First-principles data

We ran r2SCAN meta-GGA on tetragonal Ca2ZrPt7P3 in I-4m2, tetragonal and found that its resistivity times mean free path along worst axis is 47.5 ×10⁻¹⁶ Ω m². We ran r2SCAN meta-GGA on orthorhombic Y4GaAlO in Cmcm, orthorhombic and found that its resistivity times mean free path along worst axis is 82.6 ×10⁻¹⁶ Ω m². We ran r2SCAN meta-GGA on monoclinic SrIn2Sn in P2_1/m, monoclinic and found that its resistivity times mean free path along worst axis is 78.0 ×10⁻¹⁶ Ω m². We ran r2SCAN meta-GGA on monoclinic Mn3FeAs4 in P2/m, monoclinic and found that its resistivity times mean free path along worst axis is 16.5 ×10⁻¹⁶ Ω m² and its spin polarisation of current is 81 %. We ran r2SCAN meta-GGA on tetragonal ScRu2Al in P4/mmm, tetragonal and found that its resistivity times mean free path along worst axis is 7.51 ×10⁻¹⁶ Ω m². We ran r2SCAN meta-GGA on trigonal Mn2Co3Ge in P-3m1, trigonal and found that its resistivity times mean free path along worst axis is 19.9 ×10⁻¹⁶ Ω m² and its spin polarisation of current is 98 %. We ran r2SCAN meta-GGA on orthorhombic Pr4C2Cl5 in Immm, orthorhombic and found that its resistivity times mean free path along worst axis is 571 ×10⁻¹⁶ Ω m². We ran r2SCAN meta-GGA on orthorhombic CaIr2B2 in Fddd, orthorhombic and found that its resistivity times mean free path along worst axis is 65.4 ×10⁻¹⁶ Ω m². We ran r2SCAN meta-GGA on orthorhombic NbNiCu in Imm2, orthorhombic and found that its resistivity times mean free path along worst axis is 17.1 ×10⁻¹⁶ Ω m². We ran r2SCAN meta-GGA on tetragonal Sc2GaAl2 in P4/mbm, tetragonal and found that its resistivity times mean free path along worst axis is 18.7 ×10⁻¹⁶ Ω m². When orthorhombic Ag8In4Ga in Pmm2, orthorhombic is calculated with r2SCAN meta-GGA, the resistivity times mean free path along worst axis is 18.6 ×10⁻¹⁶ Ω m². When rhombohedral Y3MnAu5 in R-3, rhombohedral is calculated with r2SCAN meta-GGA, the resistivity times mean free path along worst axis is 38.1 ×10⁻¹⁶ Ω m².